{"formula": "tetragonal lanthanum iron aluminum oxide LaFeAl2O6", "sg": "#123", "xc": "GGA-PBEsol", "remark": "not the ground state", "net magnetic moment per f.u. [μB]": 5.0}
{"formula": "orthorhombic scandium hafnium germanide ScHf2Ge3", "sg": "#62", "xc": "r²SCAN", "total magnetization [μB per formula unit]": 0.00}
{"formula": "CoTe2O5", "sg": "Pnma", "xc": "r2SCAN+U", "magnetic moment [μB per formula unit]": 0.00}
{"formula": "orthorhombic tantalum iron boride TaFe2B4", "sg": "#71", "xc": "GGA-PBE", "remark": "other calculations of this phase find no net moment", "net moment per formula unit [μB]": 2.06}
{"formula": "trigonal Al2BiF3O3", "sg": "#157", "xc": "r2SCAN+rVV10", "magnetic moment per formula unit [μB]": 0.00}
{"formula": "orthorhombic scandium cobalt silicide ScCoSi", "sg": "#62", "xc": "GGA-PBE", "net magnetic moment [μB/formula unit]": 0.00}
{"formula": "trigonal sodium calcium iron fluoride NaCaFeF6", "sg": "#163", "xc": "r2SCAN+U", "remark": "the magnetic order is undecided", "magnetic moment [μB per formula unit]": 0.00}
{"formula": "rhombohedral titanium vanadium carbide TiVC2", "sg": "#166", "xc": "r²SCAN", "total magnetic moment [μB/formula unit]": 0.00}